Simulation summary

According to r²SCAN, rhombohedral ZrHgS2 [R-3m] has a unit cell volume (hexagonal axes) of 312.2 Å³ and a number of formula units Z of 3. At the r²SCAN level, monoclinic ScTa3O9 [C2/c] shows a unit cell volume of 932.9 Å³ and a number of atoms in the cell of 52.